Crystal & Symmetry & Theory & High-frequency dielectric constant & Index of refraction (n) & Birefringence Δn & Below-bandgap Fresnel reflectance & Clamped-ion polarisability [Å³ per formula unit] \\
\hline
CdSiAsP & I212121 & HSE06 & 9.73 & 3.12 & 0.037 & 0.265 & 16.0 \\